Computed values

Calculations on the Mn-Co-Ni-Tl compound MnCoNiTl [F$\bar{4}$3m, cubic] with DFT-PBEsol (remark: another spin order may be lower) yield a total spin moment of 5.02 μB per formula unit. With r2SCAN+U, we obtain for Ba4AgCu2FeO8 [P42/mmc] a total spin moment of 0.00 μB per formula unit. With DFT-HSE06, we obtain for Hf$_{3}$SiO$_{8}$ [I$\bar{4}$2m, tetragonal] a total spin moment of 0.00 μB per formula unit. With DFT-r2SCAN, we obtain for MgCo4As2 [P42/mnm] a total spin moment of 4.96 μB per formula unit. With r2SCAN+rVV10, we obtain for CsIn2GaSb2Te2 [I-4m2] a total spin moment of 0.00 μB per formula unit. Calculations on CrCuTe4 [P2/m] with DFT-r2SCAN (remark: other calculations of this phase find no net moment) yield a total spin moment of 2.92 μB per formula unit. Calculations on lanthanum platinum germanide (LaPt$_{5}$Ge) [R$\bar{3}$m, rhombohedral] with DFT-r2SCAN yield a total spin moment of 0.00 μB per formula unit. With DFT (LDA), we obtain for lithium iridium oxide (Li$_{3}$IrO$_{4}$) [Cmmm, orthorhombic] (remark: not the ground state) a total spin moment of 1.35 μB per formula unit. With DFT (LDA), we obtain for the Ni-Ga compound Ni$_{3}$Ga [Pm$\bar{3}$m, cubic] a total spin moment of 0.71 μB per formula unit. Calculations on zinc molybdenum oxide (Zn$_{3}$MoO$_{6}$) [P2, monoclinic] with DFT-r2SCAN yield a total spin moment of 0.00 μB per formula unit. With DFT-r2SCAN, we obtain for the Fe-Co compound FeCo$_{2}$ [C2/m, monoclinic] a total spin moment of 6.64 μB per formula unit. Calculations on Ge$_{3}$SbTe$_{6}$ [P2$_{1}$/m, monoclinic] with r2SCAN+D4 yield a total spin moment of 0.00 μB per formula unit. With DFT-r2SCAN, we obtain for cerium iridium phosphide (CeIr$_{2}$P$_{2}$) [P4/nmm, tetragonal] a total spin moment of 0.00 μB per formula unit. With DFT-r2SCAN, we obtain for aluminum titanium nitride (AlTi$_{36}$N$_{40}$) [P4, tetragonal] a total spin moment of 0.00 μB per formula unit. Calculations on Mg2CdZnS4 [I-42m] with DFT-r2SCAN yield a total spin moment of 0.00 μB per formula unit. Calculations on nickel palladium telluride (NiPdTe) [Pnma, orthorhombic] with r2SCAN+rVV10 yield a total spin moment of 0.00 μB per formula unit.